Calculated properties

Calculations on Hf4CaS8 (R-3m, rhombohedral) with DFT (r2SCAN) yield an absorption cross section per particle volume (C_abs/V) for a small sphere immersed in water, 400 to 700 nm of 3.0 μm²/μm³ and an absorption cross section per particle volume (C_abs/V) for a small sphere immersed in water, 700 to 1350 nm of 17 μm²/μm³.
Calculations on Tl2IrLiH6 (P-3m1, trigonal) with r2SCAN shifted to the HSE06 gap yield a long-wavelength index of refraction of 2.36, a high-frequency dielectric constant ε∞ of 5.57, a refractive index at 589 nm of 2.50, a static electronic birefringence of 0.127, a double refraction for 589 nm light of 0.144 and a photon energy hν at the 1 per micron onset of direct absorption of 3.22 eV.
Calculations on electrons in cotunnite (PbCl2) (Pnma) with HSE06 with spin–orbit coupling yield a peak thermoelectric power factor per relaxation time at 300 K of 13 ×10¹⁰ W/(m K² s), a peak thermoelectric power factor per relaxation time at 600 K of 26 ×10¹⁰ W/(m K² s) and a peak thermoelectric power factor per relaxation time at 900 K of 34 ×10¹⁰ W/(m K² s).
Calculations on Ba2VO3H (Immm) with hybrid DFT (HSE06) yield a largest V–ligand distance in the first coordination shell of 2.005 Å.
With DFT (r2SCAN), we obtain for LaNbIr2Al (I-4m2) an imaginary part of the interband dielectric function at 3 eV of 18 and an imaginary part of the interband dielectric function at 5 eV of 12.
With r2SCAN with HSE06 band edges, we obtain for a Si interstitial in alpha-silicon nitride (optimal growth conditions for forming the defect) a formation energy for EF in the middle of the band gap of 5.67 eV.
Calculations on p-type conduction in Al3BC (P63/mmc, hexagonal) with r2SCAN with spin–orbit coupling (remark: The undoped crystal's own electrons and holes change the coefficient by 10 μV/K or more up to 10¹⁸ per cm³ at 600 K and up to 10¹⁹ at 900 K, and the second set's often at heavier doping and lower temperature too. Those values hang on the gap, and on giving electrons and holes the same relaxation time. r2SCAN usually makes a gap too narrow. HSE06 gives these bands a gap of 0.99 eV) yield a thermoelectric power at 300 K and a carrier density of 1e+18 cm⁻³ of 533 μV K⁻¹, a thermoelectric power at 300 K and a carrier density of 1e+19 cm⁻³ of 336 μV K⁻¹, a thermoelectric power at 300 K and a carrier density of 1e+20 cm⁻³ of 155 μV K⁻¹ and a thermoelectric power at 300 K and a carrier density of 1e+21 cm⁻³ of 39 μV K⁻¹.
Calculations on TaCdSbO6 (P-31c, trigonal) with DFT (r2SCAN) yield a distance between the nearest antimony and oxygen atoms of 1.99 Å, a distance between the nearest tantalum and oxygen atoms of 1.99 Å and a distance between the nearest cadmium and oxygen atoms of 2.35 Å.
Calculations on AgScLa2O (P4/mmm, tetragonal) with DFT (r2SCAN) yield a net magnetization of 0.15 Bohr magnetons per atom.
Calculations on the (102) surface plane of Zn2CdMgSe4 (I-42m, tetragonal) (outermost layer Zn2CdMgSe4, subsurface Zn2CdMgSe4, from the bulk band edges) with hybrid DFT (HSE06) yield a surface ionization potential of 6.38 eV.
With DFT (r2SCAN), we obtain for Mn4CoCuS8 (F-43m, cubic) an unscreened plasma energy of the conduction electrons of 2.03 eV, an energy of the lowest-lying plasmon of 20.53 eV, a solar absorptance of an opaque sample of 59 %, a visible light transmittance of a 10 nm film of 45 % and an average interband ε₂ between 800 and 2500 nm of 17.
Calculations on MgCuCaF6 (P-31c, trigonal) with DFT (r2SCAN) yield a convex hull distance ΔE_hull of 54 meV per atom, a cohesive energy of the solid of 4.70 eV atom⁻¹ and a D_calc of 3.52 g cm⁻³.
Calculations on electrons in BaBiO2I (Cmcm) with HSE06 with spin–orbit coupling yield a thermoelectric power at 900 K and a carrier density of 1e+18 cm⁻³ of -708 μV K⁻¹, a thermoelectric power at 900 K and a carrier density of 1e+19 cm⁻³ of -510 μV K⁻¹, a thermoelectric power at 900 K and a carrier density of 1e+20 cm⁻³ of -312 μV K⁻¹ and a thermoelectric power at 900 K and a carrier density of 1e+21 cm⁻³ of -123 μV K⁻¹.
With DFT (PBEsol), we obtain for NiPd3Se6 (R3, rhombohedral) (remark: doubtful) an electronic density of states near the Fermi level (within about 0.4 eV) of 0.495 states/eV per atom.
With r2SCAN+rVV10, we obtain for PdPbCs2Cl6 (Fm-3m, cubic) an average Bader volume of Cs of 38.1 Å^3, an average Bader volume of Pb of 22.1 Å^3, an average Bader volume of Pd of 15.4 Å^3 and an average Bader volume of Cl of 30.5 Å^3.
Calculations on Cu2V2C (R-3m, rhombohedral) with hybrid DFT (HSE06) yield a theoretical band-gap energy of 0.00 eV.
With rev-vdW-DF2, we obtain for rock-salt barium telluride ((110)-plane biaxial strain: +3%) a lowest optical-branch frequency at the BZ center (negative for an imaginary mode) of 75.22 cm⁻¹.
Calculations on PtFeMg4La2 (Amm2, orthorhombic) with DFT (r2SCAN) yield a La 5d PDOS at EF (states/eV/La atom) of 0.83, a La 4f PDOS at EF (states/eV/La atom) of 0.099, a Fe 3d PDOS at EF (states/eV/Fe atom) of 0.61 and a Pt 5d PDOS at EF (states/eV/Pt atom) of 0.12.
With r2SCAN+rVV10, we obtain for Ge4Te3Se (R3m, rhombohedral) a convex hull distance ΔE_hull of 47 meV per atom, a cohesive energy of the solid of 3.37 eV atom⁻¹, a D_calc of 5.92 g cm⁻³ and a DFT+SOC formation energy of -0.060 eV atom⁻¹.
With HSE06 with spin–orbit coupling, we obtain for the InxAl1−xAs (x = 0.9375)/gallium antimonide heterojunction, strained to InAs (001) a conduction band offset of GaSb with respect to In0.9375Al0.0625As of 0.824 eV, a valence band offset of In0.9375Al0.0625As with respect to GaSb of -0.608 eV, a theoretical energy gap of In0.9375Al0.0625As of 0.394 eV and a theoretical energy gap of GaSb of 0.610 eV.
With hybrid DFT (HSE06), we obtain for Mn2Fr2Br5Cl (Amm2, orthorhombic) (remark: not the ground state) a theoretical band-gap energy of 3.98 eV.
With DFT (r2SCAN), we obtain for MgSc2Ir (Fm-3m) an electronic density of states near the Fermi level (within about 0.2 eV) of 0.786 states/eV per atom, a mean Fermi speed of 2.899 10⁵ m/s, a direction-averaged Drude plasma frequency of 3.429 eV and a (ρλ)_avg over directions of 13.32 10⁻¹⁶ Ω m².
With r2SCAN+rVV10 with HSE06 band edges, we obtain for an orthorhombic platinum monogermanide (011)/monoclinic niobium pentoxide (100) Schottky contact (remark: this method failed a lab check: a barrier's change between two metals on one substrate) an n-type barrier height of 0.26 eV and a p-type barrier height of 3.85 eV.
With DFT (r2SCAN), we obtain for In4Pt2Mg (R-3m, rhombohedral) an absorption cross section per particle volume (C_abs/V) for a small sphere immersed in water, 400 to 700 nm of 24 μm²/μm³ and an absorption cross section per particle volume (C_abs/V) for a small sphere immersed in water, 700 to 1350 nm of 2.8 μm²/μm³.